Calculated properties

(100) Mg5HfAu6 surface (C2/m), film thickness 13.9 Å by SG4 (remark: doubtful: it includes the strain energy of another functional's geometry) -> surface formation energy 0.97 J/m2
(10-12) HfSe surface (P-6m2) by r2SCAN meta-GGA -> surface formation energy 1.42 J/m2
(100) Zr2Zn3 surface (Fdd2), film thickness 6.9 Å by r2SCAN meta-GGA -> surface formation energy 1.80 J/m2
TaWB2 (Pmc21), (010) surface by r2SCAN meta-GGA -> surface formation energy 3.04 J/m2
(211) Cs2Hg3Sn2 surface (I213) by r2SCAN meta-GGA (remark: may be polar) -> surface formation energy 0.29 J/m2
(101) Lu3Se2S2 surface (C2/m) by r²SCAN+rVV10 -> surface formation energy 0.76 J/m2
(11-1) Cd5ZnO6 surface (C2/m) by r2SCAN meta-GGA -> surface formation energy 1.05 J/m2
(01-14) Tl3InSb2Te2Se4 surface (P-3m1) by r2SCAN meta-GGA -> surface formation energy 0.21 J/m2